Task: estimate the r2SCAN result for indium antimonate (space group P2/c, monoclinic).
Answer: volume of the unit cell (12 atoms) 145.0 Å³

Task: estimate the PET-OMat-S (machine-learned potential) result for Ni₄AgSn₂Sb (space group I4/mmm, tetragonal).
Answer: unit cell volume 281.1 Å³ and number of atoms in the cell 16

Q: What does AM05 give for Ti2InC (space group P63/mmc)?
A: The cell volume V (8 atoms) is 117.1 Å³.

Q: What does PBE give for PrRu₃C₂ (space group P6/mmm, hexagonal)?
A: The cell volume V is 76.28 Å³ and the number of atoms in the cell is 6.

Task: estimate the r2SCAN result for Mg₂TiSiO₆ (space group Cm, monoclinic).
Answer: unit-cell volume 216.0 Å³, number of formula units Z 2 and volume per atom 10.80 Å³

Task: estimate the r2SCAN result for CuHg (space group Pm-3m, cubic).
Answer: unit cell volume 32.34 Å³ and number of atoms in the cell 2

Q: What does SevenNet-l3i5 (machine-learned potential) give for NiAu (space group R-3m)?
A: The conventional cell volume (hexagonal axes, 6 atoms) is 89.38 Å³.

Q: What does r2SCAN+D3(BJ)-ATM give for SrPtZnAl2 (space group I4mm)?
A: The volume of the conventional unit cell is 200.1 Å³, the number of atoms in the cell is 10 and the volume per atom is 20.01 Å³.

Task: estimate the PBEsol result for LaNbCo₄ (space group F-43m, cubic).
Answer: unit cell volume (Z = 4) 326.4 Å³

Q: What does PBEsol give for CaLaAgSe₃ (space group P2₁/m, monoclinic)?
A: The volume of the unit cell (Z = 2) is 311.6 Å³.

Q: What does optB86b-vdW give for La₂Bi₂In₂O (space group I4/mmm, tetragonal)?
A: The conventional cell volume is 405.1 Å³ and the number of atoms in the cell is 14.

Q: What does PET-OMat-S (machine-learned potential) give for iridium monosilicide (space group P4/nmm, tetragonal)?
A: The conventional cell volume (Z = 2) is 56.40 Å³ and the volume per atom is 14.10 Å³.